Simulation summary

* Ru2PrB2 (space group Fddd, #70): r²SCAN permittivity at 633 nm (ε1) 6.5, permittivity at 633 nm (ε2) 24
* BaSr2CdO4 (space group Cmcm): HSE06 computed band gap 3.64 eV
* lanthanum oxybromide (space group P4/nmm, #129): r²SCAN isochoric specific heat at 298 K 0.288 J/(g K)
* cubic Laves phase Be2Cu: r²SCAN states at the Fermi level per eV per atom of its element (Cu 3d) 0.10
* niobium gallium carbide MAX phase, (10-10) biaxial strain, ε = +1.6%: CHGNet 0.3.0 (machine-learned potential) energy relative to the unstrained cell 2.166 meV/atom, mean in-plane stress, positive in tension 1.527 GPa
* CoPt2Te4 (space group Fd-3m): r2SCAN+rVV10 magnetic moment 0.00 μB per atom
* Mo5S7SeTe2 (space group Cm, #8), 2D form, 1L nanosheet: rVV10 cleavage energy 0.45 J/m²
* RuMg2Er2 (space group I4/mmm, #139): r²SCAN interband ε2 (0.5 eV) 27, interband ε2 (0.75 eV) 21, interband ε2 (1 eV) 25, interband ε2 (1.25 eV) 32, interband ε2 (1.5 eV) 28, interband ε2 (2 eV) 19
* K4P2O7 (space group P63/mmc): r²SCAN electron mass (in the ab plane) 0.65 m_e, electron mass (along c) 0.60 m_e
* Zn3TiSc2 (space group P4/mmm, #123): r²SCAN lattice constant a 3.253 Å, lattice constant c 9.819 Å, density 5.335 g/cm³, mean distance to the nearest neighbour 2.796 Å, shortest distance between two atoms 2.725 Å
* RhYP (space group P213, #198): r²SCAN sunlight absorbed by an opaque piece 49 %, daylight through a 10 nm film 24 %, mean interband ε2 from 800 to 2500 nm 28
* FePt2Zn (space group P4/mmm): LDA (remark: doubtful) magnetocrystalline anisotropy (positive for an easy axis) 0.255 meV/atom, magnetocrystalline anisotropy per volume (positive for an easy axis) 3.071 MJ/m³
* BaSrRu2Te2O12 (space group C2): r²SCAN formation energy -1.70 eV per atom
* La2GeAs (space group Cmcm, #63): r2SCAN+rVV10 field gradient Vzz (Ge) -13.9 ×10²¹ V/m², field gradient's asymmetry (Ge) 0.23, quadrupole coupling size (Ge) 65.9 MHz, highest NQR line (Ge) 10.9 MHz, field gradient Vzz (As) -1.64 ×10²¹ V/m², field gradient's asymmetry (As) 0.13
* ZnPt3Fe2 (space group P4/mmm, #123): r²SCAN resistivity times mean free path along worst axis 12.5 ×10⁻¹⁶ Ω m², spin polarisation of current 46 %
* Cr3ZnNa4O8 (space group R-3m, #166): r2SCAN+U resistivity times mean free path along worst axis 116 ×10⁻¹⁶ Ω m², spin polarisation of current 100 %
* Ag5Au5Ga2 (space group C2/m): r²SCAN states at the Fermi level per eV per atom of its element (Ag 4d) 0.044, states at the Fermi level per eV per atom of its element (Au 5d) 0.084, states at the Fermi level per eV per atom of its element (Ga 4s) 0.13, states at the Fermi level per eV per atom of its element (Ga 4p) 0.41
* BaNiP2O7 (space group P-1): r2SCAN+U rms displacement along one axis at 0 K (Ba) 0.038 Å, rms displacement along one axis at 0 K (Ni) 0.042 Å, rms displacement along one axis at 0 K (P) 0.041 Å, rms displacement along one axis at 0 K (O) 0.059 Å
* BeLi2Br4 (space group I-42m, #121): r2SCAN+rVV10 shifted to the HSE06 gap refractive index at long wavelengths 1.72, electronic permittivity 2.96, refractive index at 589 nm 1.75, birefringence at long wavelengths 0.015, birefringence at 589 nm 0.015, Abbe number 41
* Hg2OCl (space group C2/c, #15): r²SCAN elastic constant (C44) 25.7 GPa, elastic constant (C55) 18.2 GPa, elastic constant (C66) 11.3 GPa, elastic constant (C15) 3.2 GPa, elastic constant (C25) 8.2 GPa, elastic constant (C35) 0.3 GPa
* Cr3Ti2Ge (space group P63/mmc, #194): r²SCAN density 6.46 g/cm³, energy above competing phases 204 meV/atom, cohesive energy 4.08 eV/atom, states at Fermi level 0.95 per eV per atom
* Al3RuTa2 (space group P63/mmc, #194): MACE-MPA-0 (machine-learned potential) volume 15.5 Å³ per atom
* MnLi3O2F2 (space group Cc, #9): r2SCAN+U density 3.51 g/cm³, energy above competing phases 52 meV/atom
* C20H20Cu5N6O14 (space group P-1): r2SCAN+rVV10 bulk modulus 22 GPa
* Sr4Zn (space group I4/mmm): HSE06 computed band gap 0.00 eV
* LiB2C2 (space group Pnnm, #58): r²SCAN volume 9.0 Å³ per atom
* Bi6AgS9 (space group C2/m, #12): r2SCAN+rVV10 elastic constant (C46) 0.7 GPa
* Sc4C2BiSb (space group P-6m2, #187): r²SCAN plasma frequency 4.33 eV, rms Fermi velocity 7.06 ×10⁵ m/s, resistivity times mean free path 22.4 ×10⁻¹⁶ Ω m², lowest plasma frequency 0.80 eV, highest plasma frequency 5.27 eV, resistivity times mean free path along best axis 15.4 ×10⁻¹⁶ Ω m²
* Ni2YCa (space group P4/mmm, #123): PBEsol density of states within about 0.2 eV of the Fermi level 0.558 states/eV per atom, mean Fermi velocity 4.823 10⁵ m/s, shear modulus (Hill average) 31.99 GPa, Young's modulus (Hill average) 82.22 GPa, elastic constant C11 106.4 GPa, elastic constant C12 44.72 GPa
* Pd4Ho3Ge4 (space group Immm, #71): r²SCAN plasma frequency 3.04 eV, rms Fermi velocity 3.31 ×10⁵ m/s, resistivity times mean free path 20.6 ×10⁻¹⁶ Ω m², lowest plasma frequency 2.65 eV, highest plasma frequency 3.55 eV, resistivity times mean free path along best axis 16.7 ×10⁻¹⁶ Ω m²
* AlNbRu2 (space group P4/mmm, #123): r²SCAN electrons per atom (filled shells, Ru 4d) 7.4, band centre from the Fermi level (filled shells, Ru 4d) -2.98 eV, electrons per atom (filled shells, Nb 4d) 4.0, band centre from the Fermi level (filled shells, Nb 4d) -3.67 eV, electrons per atom (filled shells, Al 3p) 2.2, band centre from the Fermi level (filled shells, Al 3p) -3.73 eV
* PdBaAs2 (space group Cmcm, #63): r²SCAN lowest optical phonon at the zone centre (negative if imaginary) 41.93 cm⁻¹